crystal; method; work of separation [J/m²]; shortest distance across [Å]; contact potential [eV]
PdCoO₂(0001)/Cd(0001), fit 2; r2SCAN+rVV10; 3.29; 2.57; 0.612